With r²SCAN+rVV10, we obtain for I4/mmm TiAl3(001) on R-3m CaCN2(01-12) a closest atomic contact across the interface of 2.19 angstrom and an interface dipole of 2.07 eV. With r²SCAN+rVV10, we obtain for a NbB2 (10-11)/Y2O3 (110) stack a closest atomic contact across the interface of 1.46 angstrom and an interface dipole of 2.06 eV. Calculations on a ZnGa2S4 (100)/HfO2 (010) [Pbca] stack with r²SCAN+rVV10 yield a closest atomic contact across the interface of 1.98 angstrom. Calculations on a cubic C (110)/Ge4As2Te7 (0001) stack with r²SCAN+rVV10 yield a closest atomic contact across the interface of 2.11 angstrom. Calculations on an Au (110)/BaMgF4 (010) stack with r²SCAN+rVV10 yield a closest atomic contact across the interface of 2.52 angstrom and an interface dipole of 0.75 eV. Calculations on a WSi2 (101)/Ba2TiO4 (010) stack with r²SCAN+rVV10 yield a closest atomic contact across the interface of 1.67 angstrom and an interface dipole of 2.48 eV. Calculations on a Zn (0001)/CuGaSe2 (101) stack with r²SCAN+rVV10 yield a closest atomic contact across the interface of 2.41 angstrom and an interface dipole of -0.42 eV. Calculations on P3221 SiO2(01-11) on C2/m MgV2O6(001) with r²SCAN+rVV10 yield a closest atomic contact across the interface of 1.62 angstrom. With r²SCAN+rVV10, we obtain for a ScS (100)/BeO (10-10) stack a closest atomic contact across the interface of 2.39 angstrom and an interface dipole of -0.04 eV. Calculations on a BaTiF6 (01-12)/Ag2O (100) stack with r²SCAN+rVV10 yield a closest atomic contact across the interface of 2.51 angstrom and an interface dipole of 0.10 eV. With r²SCAN+rVV10, we obtain for F-43m BP(100) on Fm-3m MgO(100) a closest atomic contact across the interface of 1.40 angstrom. Calculations on a Ti2N (110)/ZnTe (110) stack with r²SCAN+rVV10 yield a closest atomic contact across the interface of 2.59 angstrom and an interface dipole of -0.81 eV.